## C17H15BF2N2O2 [P-1, triclinic]
r²SCAN+rVV10 shifted to the HSE06 gap results
calculated onset above band gap: 0.00 eV
onset of direct absorption at 10 per μm: 2.56 eV
direct absorption at 589 nm: 0.00 per μm

## TmPtIn [P-62m]
DFT-r2SCAN results
shear modulus: 37.8 GPa
Young's modulus: 102 GPa
Poisson ratio: 0.35
density: 12.7 g/cm³
hydrostatic bulk modulus: 115 GPa
universal anisotropy index: 0.63

## ZrFe4Ga8 [I4/mmm, tetragonal]
DFT-r2SCAN results
plasma frequency: 2.45 eV
rms Fermi velocity: 2.78 ×10⁵ m/s
resistivity times mean free path: 25.1 ×10⁻¹⁶ Ω m²
lowest plasma frequency: 2.21 eV
highest plasma frequency: 2.56 eV
resistivity times mean free path along best axis: 23.7 ×10⁻¹⁶ Ω m²

## L10 MnGa [P4/mmm], +2% uniaxial strain along [110]
PET-OMat-S (machine-learned potential) results
remark: not the ground state; doubtful: it relaxed to a cell whose proportions differ from the given one's by over 8%
volume: 13.6 Å³ per atom

## Ba3FeSn2O9 [P-3m1, trigonal], +1.6% [11-20] uniaxial strain
DFT-HSE06 results
net moment: 0.27 μB per atom

## CsNiAsF6 [C2]
r²SCAN+U results
energy above hull: 124 meV/atom
density: 3.87 g/cm³

## Ba3ZnPtO6 [R-3c, rhombohedral], point defect V_Pt, growth conditions giving the lowest defect formation energy
r²SCAN with HSE06 band edges results
remark: further charges may be stable
formation energy with Fermi level in mid gap: 0.40 eV

## La5AsTe4 [I4/mmm, tetragonal]
PBEsol+SOC results
resistivity at 300 K: 26.0 μΩ cm

## Ba2Co(PO4)2 [P21/c, monoclinic]
r²SCAN+U results
mean spins with what they induce (Co): 3 μB

## Pt2CuSn [P4/mmm, tetragonal]
DFT-r2SCAN results
volume: 15.6 Å³ per atom

## Zr2TaAu [P4/mmm]
EAM (force field) results
volume: 21.0 Å³ per atom

## Ga6PSb5 [Pmm2]
DFT-r2SCAN results
density: 5.377 g/cm³
mean distance to the nearest neighbour: 2.557 Å
lattice constant a: 4.261 Å
lattice constant b: 12.80 Å
lattice constant c: 5.992 Å
mean distance from the Ga site to its 4 nearest neighbours: 2.608 Å

## ZrTi2N(110) slab [Cmmm, orthorhombic], Zr termination above Ti
DFT-r2SCAN results
work function: 3.03 eV

## AsP3Te6 [Pm, monoclinic]
rVV10 results
energy of formation: 0.13 eV per atom

## Mg2FePtO6 [R-3, rhombohedral]
DFT-PBEsol results
calculated band gap: 0.00 eV

## TaNi4Pd [F-43m, cubic]
DFT-r2SCAN results
colour CIELAB (L*): 81
colour CIELAB (a*): 6
colour CIELAB (b*): 3
colour CIELAB (C*): 6